Calculations on a neutral vacancy on the O sublattice in AuKO (I4/mmm) (O-rich) with r²SCAN yield an energy of formation of 2.64 eV. Calculations on a neutral Ag vacancy (site 2 of 7) in AuAg14Bi (Amm2) (32-atom cell, from the pure elements) with LDA (remark: doubtful: it includes the strain energy of another functional's geometry) yield an energy of formation of 1.63 eV.